Ni2FeS3 (P-62m, no. 189) / Meep, on r2SCAN with the gap of HSE06 / wire-grid extinction ratio at 193 nm 36.3 dB / wire-grid transmittance at 193 nm 25 %